crystal; space group; method; remark; result
trigonal BaSr; P-3m1; HSE03+SOC; -; "cell volume V 248.8 Å³; number of formula units Z 2"
triclinic Hg6Ge3Se11; P1; r2SCAN; -; cell volume V (20 atoms) 573.2 Å³
orthorhombic YCoB4; Pbam; r2SCAN; -; "cell volume V (24 atoms) 228.0 Å³; volume per atom 9.500 Å³"
tetragonal CuNiAl2; P4/mmm; PBE; -; "cell volume V (Z = 1) 50.65 Å³; volume per atom 12.66 Å³"
tetragonal MoAuAl; I4mm; r2SCAN; -; "cell volume V (Z = 2) 94.25 Å³; volume per atom 15.71 Å³"
monoclinic Dy3OsSi3; C2/m; r2SCAN; -; cell volume V (Z = 4) 563.4 Å³
tetragonal B2AsN; P-4m2; r2SCAN+D3(BJ)-ATM; -; "cell volume V (Z = 1) 37.89 Å³; volume per atom 9.474 Å³"
RbBa2(N3)5; P2/c; r2SCAN; -; "cell volume V 576.7 Å³; number of atoms in the cell 36"
zinc-blende cadmium sulphide; -; PET-OMat-S (machine-learned potential); -; "cell volume V 209.2 Å³; number of formula units Z 4"
Rb2AgTaS4; Fddd; r2SCAN+rVV10; -; "cell volume V 1855 Å³; number of formula units Z 8"
rock-salt YAs; Fm-3m; PBE; -; "cell volume V (8 atoms) 197.2 Å³; volume per atom 24.65 Å³"
orthorhombic KNaTi2O5; Cmme; r2SCAN; -; cell volume V (36 atoms) 518.4 Å³
tetragonal Rb2HfBr6; I4/m; PET-MAD-S 1.6 (machine-learned potential); -; cell volume V (18 atoms) 616.1 Å³
monoclinic CsKCd2As2; C2/m; r2SCAN+D3(BJ)-ATM; -; "cell volume V 381.1 Å³; number of formula units Z 2; volume per atom 31.75 Å³"
orthorhombic CrMnSb2O8; Cmmm; PET-OMat-S (machine-learned potential); not the ground state; "cell volume V (24 atoms) 276.3 Å³; volume per atom 11.51 Å³"
trigonal NaKNbSe2; P3m1; PET-OMat-S (machine-learned potential); -; "cell volume V 136.9 Å³; number of atoms in the cell 5"